Calculated properties

Within r²SCAN+rVV10, C4H7BrINS2 in Cc is found to have an average QTAIM charge of C of 0.19 e, an average QTAIM charge of H of 0.08 e, an average QTAIM charge of N of -1.27 e, an average QTAIM charge of S of 0.15 e, an average QTAIM charge of I of 0.17 e and an average QTAIM charge of Br of -0.51 e.
Within r²SCAN+rVV10, RbYBeTe3 (rubidium yttrium beryllium telluride) in Cmcm is found to have an average QTAIM charge of Rb of 0.80 e, an average QTAIM charge of Y of 1.86 e, an average QTAIM charge of Be of 1.52 e and an average QTAIM charge of Te of -1.40 e.
Cl1 H1 O1 Sn1 in C2/m was studied in r²SCAN+rVV10, where its average QTAIM charge of Sn equals 1.42 e, its average QTAIM charge of O equals -1.28 e, its average QTAIM charge of H equals 0.60 e and its average QTAIM charge of Cl equals -0.74 e.
Within DFT-r2SCAN, Hf2Rh5AlB2 in P4/mbm is found to have an average QTAIM charge of Hf of 1.83 e, an average QTAIM charge of Rh of -1.01 e, an average QTAIM charge of Al of 1.82 e and an average QTAIM charge of B of -0.22 e.
ZrFe5P3 (zirconium iron phosphide) in Pnma was studied in DFT-r2SCAN, where its average QTAIM charge of Zr equals 1.69 e, its average QTAIM charge of Fe equals 0.28 e and its average QTAIM charge of P equals -1.04 e.
Within DFT-r2SCAN, the Y-Ag compound Y6Ag5 in Immm is found to have an average QTAIM charge of Y of 1.51 e and an average QTAIM charge of Ag of -1.81 e.
Within DFT-r2SCAN, the Mg-Rh-Pt compound MgRh2Pt in Imma is found to have an average QTAIM charge of Mg of 1.62 e, an average QTAIM charge of Rh of -0.33 e and an average QTAIM charge of Pt of -0.95 e.
K2Cu2PaS4 in C2/m was studied in DFT-r2SCAN, where its average QTAIM charge of K equals 0.81 e, its average QTAIM charge of Cu equals 0.45 e, its average QTAIM charge of Pa equals 2.11 e and its average QTAIM charge of S equals -1.16 e.
Within DFT-r2SCAN, TiCr2B4 (titanium chromium boride) in Immm is found to have an average QTAIM charge of Ti of 1.54 e, an average QTAIM charge of Cr of 0.88 e and an average QTAIM charge of B of -0.82 e.
the La-Sc-Ir-Ga compound LaScIr2Ga2 in P-3m1 was studied in DFT-r2SCAN, where its average QTAIM charge of La equals 1.61 e, its average QTAIM charge of Sc equals 1.60 e, its average QTAIM charge of Ir equals -1.69 e and its average QTAIM charge of Ga equals 0.09 e.
Cs1 Ge1 Rb1 Se3 in C2/m was studied in r²SCAN+rVV10, where its average QTAIM charge of Cs equals 0.80 e, its average QTAIM charge of Rb equals 0.82 e, its average QTAIM charge of Ge equals 1.04 e and its average QTAIM charge of Se equals -0.89 e.
Hf2ZrSe in Cmcm was studied in DFT-r2SCAN, where its average QTAIM charge of Hf equals 0.36 e, its average QTAIM charge of Zr equals 0.92 e and its average QTAIM charge of Se equals -1.64 e.
GaSe2 in Pm was studied in r²SCAN+rVV10, where its average QTAIM charge of Ga equals 1.07 e and its average QTAIM charge of Se equals -0.53 e.
Within DFT-r2SCAN, Ca2LaZn2 in P4/mbm is found to have an average QTAIM charge of Ca of 1.27 e, an average QTAIM charge of La of 0.38 e and an average QTAIM charge of Zn of -1.46 e.
the Ca-Ti-Bi compound CaTi3Bi4 in Fmmm was studied in DFT-r2SCAN, where its average QTAIM charge of Ca equals 1.38 e, its average QTAIM charge of Ti equals 0.94 e and its average QTAIM charge of Bi equals -1.05 e.
Na2CuCoF6 (sodium copper cobalt fluoride) in P2_1/c was studied in r²SCAN+U, where its average QTAIM charge of Na equals 0.91 e, its average QTAIM charge of Cu equals 1.41 e, its average QTAIM charge of Co equals 1.54 e and its average QTAIM charge of F equals -0.79 e.
C20H15ClN2O in P-1 was studied in r²SCAN+rVV10, where its average QTAIM charge of C equals 0.13 e, its average QTAIM charge of H equals 0.14 e, its average QTAIM charge of O equals -1.22 e, its average QTAIM charge of N equals -1.34 e and its average QTAIM charge of Cl equals -0.77 e.
Within DFT-r2SCAN, the Sc-Ti-Rh-Al compound ScTiRh4Al2 in P4/mmm is found to have an average QTAIM charge of Sc of 1.58 e, an average QTAIM charge of Ti of 1.54 e, an average QTAIM charge of Rh of -1.64 e and an average QTAIM charge of Al of 1.73 e.
SnS in R3m was studied in r²SCAN+rVV10, where its average QTAIM charge of Sn equals 1.04 e and its average QTAIM charge of S equals -1.04 e.
C26H26Br2CuN6O2S2 in P-1 was studied in r²SCAN+rVV10, where its average QTAIM charge of Br equals -0.72 e.
SrOs2O8 (strontium osmium oxide) in C2/m was studied in r²SCAN+rVV10, where its average QTAIM charge of Sr equals 1.73 e, its average QTAIM charge of Os equals 2.63 e and its average QTAIM charge of O equals -0.87 e.
Within DFT-r2SCAN, EuPdPt in Imma is found to have an average QTAIM charge of Eu of 1.31 e, an average QTAIM charge of Pd of -0.47 e and an average QTAIM charge of Pt of -0.84 e.
Within r²SCAN+rVV10, TlCaHgBr5 in C2/c is found to have an average QTAIM charge of Tl of 0.73 e, an average QTAIM charge of Ca of 1.56 e, an average QTAIM charge of Hg of 0.72 e and an average QTAIM charge of Br of -0.60 e.
Within DFT-r2SCAN, the La-Cu-Al compound LaCu3Al2 in Cmcm is found to have an average QTAIM charge of La of 1.51 e, an average QTAIM charge of Cu of -1.38 e and an average QTAIM charge of Al of 1.31 e.
the La-Pt compound La3Pt2 in R-3 was studied in DFT-r2SCAN, where its average QTAIM charge of La equals 1.25 e and its average QTAIM charge of Pt equals -1.87 e.
Zr2Rh3Ge in P63/mmc was studied in DFT-r2SCAN, where its average QTAIM charge of Zr equals 1.57 e, its average QTAIM charge of Rh equals -1.01 e and its average QTAIM charge of Ge equals -0.11 e.
Within DFT-r2SCAN, Y3Co2Sn4 in C2/m is found to have an average QTAIM charge of Y of 1.58 e, an average QTAIM charge of Co of -0.47 e and an average QTAIM charge of Sn of -0.95 e.
Within DFT-r2SCAN, SrAu11Sn in C2/m is found to have an average QTAIM charge of Sr of 1.52 e, an average QTAIM charge of Au of -0.22 e and an average QTAIM charge of Sn of 0.87 e.
B3 H15 N1 Y1 in Cmc2_1 was studied in r²SCAN+rVV10, where its average QTAIM charge of N equals -1.22 e, its average QTAIM charge of H equals -0.42 e, its average QTAIM charge of Y equals 2.16 e and its average QTAIM charge of B equals 1.78 e.
Within DFT-r2SCAN, La2Ni4AlGe3 (lanthanum nickel aluminum germanide) in P-4m2 is found to have an average QTAIM charge of La of 1.52 e, an average QTAIM charge of Ni of -0.74 e, an average QTAIM charge of Al of 1.35 e and an average QTAIM charge of Ge of -0.48 e.
Within r²SCAN+rVV10, C13H17FO3S in P21 is found to have an average QTAIM charge of C of 0.05 e, an average QTAIM charge of H of 0.05 e, an average QTAIM charge of O of -1.33 e, an average QTAIM charge of S of 3.27 e and an average QTAIM charge of F of -0.68 e.
Within DFT-r2SCAN, CaYIr4Ge4 (calcium yttrium iridium germanide) in P4/mmm is found to have an average QTAIM charge of Ca of 1.43 e, an average QTAIM charge of Y of 1.80 e, an average QTAIM charge of Ir of -0.92 e and an average QTAIM charge of Ge of 0.11 e.